- Mg3Au on amorphous ZrO2: r2SCAN (remark: a learned potential made the glass; this method failed a lab check: effective work function on HfO₂) effective metal work function 3.57 eV
- Ir3Cr on amorphous HfO2: r2SCAN (remark: a learned potential made the glass; this method failed a lab check: effective work function on HfO₂) effective metal work function 4.59 eV
- crystalline HfTi/a-ZrO2 gate stack, interfacial oxygen 7 nm⁻²: r2SCAN (remark: a learned potential made the glass; this method failed its lab check) effective metal work function 3.766 eV
- Cr3La/a-Al2O3 gate stack: r2SCAN (remark: a learned potential made the glass; this method failed a lab check: effective work function on HfO₂) effective metal work function 3.351 eV
- crystalline RhW/a-Al2O3 gate stack, interfacial oxygen 2 nm⁻²: r2SCAN (remark: a learned potential made the glass; this method failed its lab check) effective metal work function 4.689 eV
- crystalline Cu/a-HfO2 gate stack: r2SCAN (remark: a learned potential made the glass; this method failed its lab check) effective metal work function 4.328 eV
- largely disordered Y3Nb/a-Al2O3 gate stack: r2SCAN (remark: a learned potential made the glass; this method failed its lab check) effective metal work function 3.466 eV
- crystalline WAlC2/a-ZrO2 gate stack, interfacial oxygen 2 nm⁻²: r2SCAN (remark: a learned potential made the glass; this method failed its lab check) effective metal work function 3.896 eV
- HfRu/a-Al2O3 gate stack: r2SCAN (remark: a learned potential made the glass; this method failed a lab check: effective work function on HfO₂) effective metal work function 3.637 eV
- crystalline Pt3Ti/a-ZrO2 gate stack, interfacial oxygen 4.5 nm⁻²: r2SCAN (remark: a learned potential made the glass; this method failed its lab check) effective metal work function 4.998 eV
- crystalline HfTiN2 on amorphous HfSiO4: r2SCAN (remark: a learned potential made the glass; this method failed its lab check) effective metal work function 3.670 eV
- MoW/a-HfSiO4 gate stack: r2SCAN (remark: a learned potential made the glass; this method failed a lab check: effective work function on HfO₂) effective metal work function 4.29 eV